Calculated properties

Calculations on Ag8Al (I4/mmm) with PET-OMAD-S (machine-learned potential) yield a ΔH_f of -0.04 eV atom⁻¹.
With PET-OMat-S+D3(BJ) (machine-learned potential), we obtain for BaAg2SiS4 (I-42m) a ΔH_f of -1.00 eV atom⁻¹.
With r2SCAN+rVV10, we obtain for Nd7MnBr12 (R-3) a ΔH_f of -1.75 eV atom⁻¹.
With r2SCAN meta-GGA, we obtain for Mn5Sn (Cmmm) a ΔH_f of -0.04 eV atom⁻¹.
Calculations on MgZnGa4 (Pmmm) with r2SCAN meta-GGA yield a ΔH_f of 0.03 eV atom⁻¹.
Calculations on Au4SiGeO6 (P1) with MACE-MPA-0 (machine-learned potential) (remark: doubtful: it relaxed to a cell whose proportions differ from the given one's by over 8%) yield a ΔH_f of -0.99 eV atom⁻¹.
With r2SCAN+rVV10, we obtain for BaC2S2O6F6 (C2/c) a ΔH_f of -1.90 eV atom⁻¹.
With r2SCAN meta-GGA, we obtain for Zr4CAs2N (P-3m1) a ΔH_f of -1.34 eV atom⁻¹.
Calculations on MgCdTe2 (R3m) with DFT (PBEsol) yield a ΔH_f of -0.61 eV atom⁻¹.
With r2SCAN meta-GGA, we obtain for RuCoCuAl (P4mm) a ΔH_f of -0.09 eV atom⁻¹.
With DFT (PBEsol), we obtain for BiInF6 (P-3) a ΔH_f of -2.42 eV atom⁻¹.
With DFT-LDA, we obtain for Rb2CsKAg4Te4 (C2/m) a ΔH_f of -0.62 eV atom⁻¹.
Calculations on LaIrB (Cmce) with r2SCAN meta-GGA yield a ΔH_f of -0.75 eV atom⁻¹.
With r2SCAN+rVV10, we obtain for Si2TeS3 (P2_1) a ΔH_f of -0.56 eV atom⁻¹.
With optB88-vdW, we obtain for Pt3Ag2 (I4/mmm) (remark: doubtful: it includes the strain energy of another functional's geometry) a ΔH_f of 0.02 eV atom⁻¹.
With r2SCAN meta-GGA, we obtain for BaAg2Al4 (Cmmm) a ΔH_f of -0.15 eV atom⁻¹.